Computed values

LAK gives pyrite-type MnSe2 [Pa-3] (remark: in its own antiferromagnetic order) a net magnetic moment of 0.00 μB/formula unit.
r2SCAN+rVV10 predicts that bismuth arsenide [R-3c] has a net magnetic moment of 0.00 μB/formula unit.
r2SCAN+rVV10 gives NaMg2GaTe4 [C2/m] a net magnetic moment of 0.00 μB/formula unit.
r2SCAN+rVV10 gives PbIn2O5 [Cmcm] a net magnetic moment of 0.00 μB/formula unit.
r2SCAN+U predicts that MnCrSiO4 [P21/c] has a net magnetic moment of 0.00 μB/formula unit.
DFT-r2SCAN predicts that Ti6MnTe2 [P-62m] has a net magnetic moment of 2.82 μB/formula unit.
DFT-PBEsol predicts that Ba2CrNbS5O [I4mm] (remark: not the ground state) has a net magnetic moment of 2.85 μB/formula unit.
DFT-PBE gives Na2MnFeH6 [Fm-3m] a net magnetic moment of 5.03 μB/formula unit.